Simulation summary

C6H12Cl2GeSe2 in Cmc2_1, No. 36 / r²SCAN+rVV10 / volume of the conventional unit cell (92 atoms): 1088 Å³ / volume per atom: 11.83 Å³
BaSrNb2O6 in P4/mmm / MACE-MPA-0 (machine-learned potential) / unit cell volume (10 atoms): 139.3 Å³
Y2CN in R-3m, No. 166 / RPBE / cell volume V (hexagonal axes): 191.3 Å³ / number of atoms in the cell: 12 / volume per atom: 15.94 Å³
PuCl6 in R-3 / r²SCAN+rVV10 / volume of the conventional unit cell (hexagonal axes, 21 atoms): 586.1 Å³ / volume per atom: 27.91 Å³
Rh2O3(II)-type gallium(III) oxide / GGA-PBEsol / volume of the conventional unit cell: 189.4 Å³ / number of atoms in the cell: 20
Pb4SSe3 in P4/mmm / MACE-MPA-0 (machine-learned potential) / cell volume (8 atoms): 236.2 Å³
zinc blende tantalum carbide / WC / unit cell volume: 110.5 Å³ / number of formula units Z: 4
Co3Ni in C2/m, No. 12 / r²SCAN / cell volume (Z = 2): 85.44 Å³
alpha-zirconium / GGA-PBE (remark: doubtful) / unit cell volume: 46.80 Å³ / number of atoms in the cell: 2 / volume per atom: 23.40 Å³
BaZnO2 (barium zincate) in R-3m, No. 166 / SevenNet-l3i5 (machine-learned potential) / cell volume (hexagonal axes, Z = 3): 278.5 Å³
MnBAsO in Pmc2_1, No. 26 / CHGNet 0.3.0 (machine-learned potential) (remark: doubtful: it relaxed to a cell whose proportions differ from the given one's by over 8%) / unit cell volume (Z = 2): 115.3 Å³ / volume per atom: 14.41 Å³
YAlO3 in R-3c / r²SCAN / unit cell volume (hexagonal axes): 302.6 Å³ / number of atoms in the cell: 30
Sc2AlO3(BO3) in P2_1/m, No. 11 / r²SCAN / volume of the conventional unit cell (20 atoms): 224.0 Å³
PdNiAuZn in F-43m, No. 216 / PET-OMat-S (machine-learned potential) / cell volume V: 229.8 Å³ / number of atoms in the cell: 16 / volume per atom: 14.36 Å³
ZrAgSi2 in P4/nmm, No. 129 / PET-OMAD-S (machine-learned potential) / cell volume V: 132.0 Å³ / number of atoms in the cell: 8
BiFeO3 (bismuth ferrite) in R3m, No. 160 / MACE-MPA-0 (machine-learned potential) / volume of the unit cell (hexagonal axes): 205.6 Å³ / number of atoms in the cell: 15